DFT results

According to r²SCAN, rocksalt SeY in Fm3̄m, no. 225 has a plasma energy of 6.5 eV, a root mean square Fermi speed of 0.88 ×10⁶ m/s, a coupling weighted logarithmic mean phonon energy of 10 meV, a coupling weighted root mean square phonon energy of 12 meV, a lambda times mean square phonon energy of 140 meV² and a phonon energy below which half of lambda lies of 9.0 meV. According to r²SCAN, GaSi₃Sr₄ in Pmm2, no. 25 has a plasma energy (a) of 2.6 eV, a plasma energy (b) of 2.8 eV and a plasma energy (c) of 0.34 eV. According to PBEsol + spin-orbit coupling, RhPtSb2 in P-3m1 has a plasma energy of 5.9 eV, a root mean square Fermi speed of 0.76 ×10⁶ m/s, a coupling weighted logarithmic mean phonon energy of 9.5 meV, a coupling weighted root mean square phonon energy of 12 meV, a lambda times mean square phonon energy of 96 meV² and a phonon energy below which half of lambda lies of 8.1 meV. According to r²SCAN, B₂Ta in I4₁/amd, no. 141 has a plasma energy of 8.9 eV, a root mean square Fermi speed of 0.97 ×10⁶ m/s, a coupling weighted logarithmic mean phonon energy of 28 meV, a coupling weighted root mean square phonon energy of 46 meV, a lambda times mean square phonon energy of 1600 meV² and a phonon energy below which half of lambda lies of 19 meV. At the PBEsol level, N₆Ti₄Zr in Cmcm, no. 63 shows a plasma energy of 3.2 eV, a root mean square Fermi speed of 0.33 ×10⁶ m/s, a coupling weighted logarithmic mean phonon energy of 33 meV, a coupling weighted root mean square phonon energy of 42 meV, a lambda times mean square phonon energy of 1400 meV² and a phonon energy below which half of lambda lies of 33 meV. At the r²SCAN level, Co₂PdTe₄ in Fd3̄m, no. 227 shows a plasma energy of 2.7 eV, a root mean square Fermi speed of 0.40 ×10⁶ m/s, a states of both spins at Fermi level of 0.39 per eV per atom, an electron phonon coupling lambda of 0.34, a transport electron phonon coupling of 0.33 and a phonon energy below which half of the transport coupling lies of 14 meV. At the r²SCAN level, CoGa₅Ti in P4/mmm, no. 123 shows a plasma energy (a) of 5.3 eV and a plasma energy (c) of 3.6 eV. At the r²SCAN level, CaNiCu2 in R-3m shows a plasma energy of 4.0 eV, a root mean square Fermi speed of 0.48 ×10⁶ m/s, a states of both spins at Fermi level of 0.41 per eV per atom, an electron phonon coupling lambda of 0.21, a transport electron phonon coupling of 0.22 and a phonon energy below which half of the transport coupling lies of 15 meV. According to PBEsol + spin-orbit coupling, IrSi₂Zr₂ in P4/mbm, no. 127 has a plasma energy (a) of 1.8 eV and a plasma energy (c) of 3.0 eV. At the r²SCAN level, LaMg₂ in P6₃/mmc, no. 194 shows a plasma energy (a) of 2.6 eV and a plasma energy (c) of 2.2 eV. At the r²SCAN level, CRh₃Sm in Pm3̄m, no. 221 shows a plasma energy of 2.5 eV, a root mean square Fermi speed of 0.53 ×10⁶ m/s, a coupling weighted logarithmic mean phonon energy of 16 meV, a coupling weighted root mean square phonon energy of 25 meV, a lambda times mean square phonon energy of 110 meV² and a phonon energy below which half of lambda lies of 16 meV. According to PBEsol + spin-orbit coupling, AuHf in P4/nmm, no. 129 has a plasma energy of 4.3 eV, a root mean square Fermi speed of 0.50 ×10⁶ m/s, a states of both spins at Fermi level of 0.53 per eV per atom, an electron phonon coupling lambda of 0.26, a transport electron phonon coupling of 0.30 and a phonon energy below which half of the transport coupling lies of 11 meV. According to PBEsol + spin-orbit coupling, Ba5Al5Pb in P-6m2 has a plasma energy (a) of 2.1 eV and a plasma energy (c) of 2.3 eV. At the PBEsol + spin-orbit coupling level, GaRhTh in P6̄2m, no. 189 shows a plasma energy of 3.2 eV, a root mean square Fermi speed of 0.37 ×10⁶ m/s, a states of both spins at Fermi level of 0.57 per eV per atom, an electron phonon coupling lambda of 0.39, a transport electron phonon coupling of 0.38 and a phonon energy below which half of the transport coupling lies of 13 meV. According to r²SCAN, half-Heusler BiNiZr has a plasma energy of 4.2 eV, a root mean square Fermi speed of 0.45 ×10⁶ m/s, a states of both spins at Fermi level of 0.69 per eV per atom, an electron phonon coupling lambda of 0.65, a transport electron phonon coupling of 0.81 and a phonon energy below which half of the transport coupling lies of 10 meV. At the r²SCAN level, Er₂Ge₂Mg in P4/mbm, no. 127 shows a plasma energy of 2.8 eV, a root mean square Fermi speed of 0.53 ×10⁶ m/s, a states of both spins at Fermi level of 0.23 per eV per atom, an electron phonon coupling lambda of 0.20, a transport electron phonon coupling of 0.22 and a phonon energy below which half of the transport coupling lies of 16 meV. At the PBEsol level, FeCuSb in P4/nmm shows a plasma energy (carriers by spin, majority) of 4.1 eV, a states at Fermi level (carriers by spin, majority) of 0.21 per eV per atom, an electron phonon coupling lambda (carriers by spin, majority) of 0.32, a transport electron phonon coupling (carriers by spin, majority) of 0.35, a plasma energy (carriers by spin, minority) of 1.1 eV and a states at Fermi level (carriers by spin, minority) of 0.16 per eV per atom. At the r²SCAN level, SnYZn in P6₃/mmc, no. 194 shows a plasma energy of 2.2 eV, a root mean square Fermi speed of 0.53 ×10⁶ m/s, a states of both spins at Fermi level of 0.15 per eV per atom, an electron phonon coupling lambda of 0.14, a transport electron phonon coupling of 0.14 and a phonon energy below which half of the transport coupling lies of 15 meV. At the r²SCAN level, GeSi₃Ti₂ in Pmmn, no. 59 shows a plasma energy (a) of 3.2 eV, a plasma energy (b) of 3.5 eV and a plasma energy (c) of 2.0 eV. At the PBEsol level, AuMnPd₂ in P4/mmm, no. 123 shows a plasma energy (carriers by spin, majority) of 4.6 eV, a states at Fermi level (carriers by spin, majority) of 0.20 per eV per atom, an electron phonon coupling lambda (carriers by spin, majority) of 0.11, a transport electron phonon coupling (carriers by spin, majority) of 0.09, a plasma energy (carriers by spin, minority) of 2.3 eV and a states at Fermi level (carriers by spin, minority) of 0.12 per eV per atom. At the r²SCAN level, B8 AlP shows a plasma energy of 3.1 eV, a root mean square Fermi speed of 0.82 ×10⁶ m/s, a coupling weighted logarithmic mean phonon energy of 26 meV, a coupling weighted root mean square phonon energy of 30 meV, a lambda times mean square phonon energy of 250 meV² and a phonon energy below which half of lambda lies of 26 meV. At the r²SCAN level, LaZnAl2Si in I4mm shows a plasma energy of 4.9 eV, a root mean square Fermi speed of 0.62 ×10⁶ m/s, a coupling weighted logarithmic mean phonon energy of 18 meV, a coupling weighted root mean square phonon energy of 24 meV, a lambda times mean square phonon energy of 300 meV² and a phonon energy below which half of lambda lies of 18 meV. At the r²SCAN level, BaNi₂P₂ in I4/mmm, no. 139 shows a plasma energy of 5.0 eV, a root mean square Fermi speed of 0.52 ×10⁶ m/s, a coupling weighted logarithmic mean phonon energy of 15 meV, a coupling weighted root mean square phonon energy of 21 meV, a lambda times mean square phonon energy of 280 meV² and a phonon energy below which half of lambda lies of 13 meV. At the r²SCAN level, GeIn₄La₃ in I4/mcm, no. 140 shows a plasma energy of 2.2 eV, a root mean square Fermi speed of 0.27 ×10⁶ m/s, a coupling weighted logarithmic mean phonon energy of 8.8 meV, a coupling weighted root mean square phonon energy of 11 meV, a lambda times mean square phonon energy of 83 meV² and a phonon energy below which half of lambda lies of 9.1 meV.